Q: What does DFT-r2SCAN give for Dy3InC (Pm-3m)?
A: The shear modulus is 70.3 GPa, the modulus of elasticity is 165 GPa, the Poisson ratio is 0.17, the volumetric mass density is 8.65 g/cc, the modulus of hydrostatic compression is 84.7 GPa and the universal anisotropy index A^U is 0.03.

Q: What does r²SCAN+rVV10 give for Na2TlBi (Pmmn)?
A: The shear modulus is 18 GPa and the modulus of elasticity is 44 GPa.

Task: estimate the DFT-r2SCAN result for Fe4AlGe (Pmc21).
Answer: shear modulus 66.6 GPa, modulus of elasticity 174 GPa, Poisson ratio 0.31, volumetric mass density 7.20 g/cc, modulus of hydrostatic compression 150 GPa and universal anisotropy index A^U 0.76

Task: estimate the DFT-r2SCAN result for Ru2VGa (Fm-3m).
Answer: shear modulus 131 GPa, modulus of elasticity 337 GPa, Poisson ratio 0.28, volumetric mass density 10.1 g/cc, modulus of hydrostatic compression 261 GPa and universal anisotropy index A^U 0.00

Q: What does DFT-r2SCAN give for HfCd (P4/nmm)?
A: The shear modulus is 39 GPa and the modulus of elasticity is 102 GPa.

Task: estimate the DFT-r2SCAN result for V5Mn6Si (Cmmm).
Answer: shear modulus 83.9 GPa, modulus of elasticity 198 GPa, Poisson ratio 0.18, volumetric mass density 6.44 g/cc, modulus of hydrostatic compression 103 GPa and universal anisotropy index A^U 0.35

Q: What does DFT-r2SCAN give for CsGaTe2 (I-42d)?
A: The shear modulus is 10 GPa and the modulus of elasticity is 25 GPa.

Task: estimate the DFT-r2SCAN result for WCo2Rh (Cmcm).
Answer: shear modulus 129 GPa, modulus of elasticity 333 GPa, Poisson ratio 0.29, volumetric mass density 13.4 g/cc, modulus of hydrostatic compression 263 GPa and universal anisotropy index A^U 0.18